Calculated properties

- ζ-Ti4N3: r²SCAN (remark: the magnetic order is undecided) magnetic moment 0.80 μB per formula unit
- Ni2PtMn (space group P4/mmm): SOGGA magnetic moment 4.57 μB per formula unit
- Al8U3Th (space group R3m, rhombohedral): r²SCAN magnetic moment 3.78 μB per formula unit
- CuSr4O5 (space group Immm, orthorhombic): HSE magnetic moment 0.00 μB per formula unit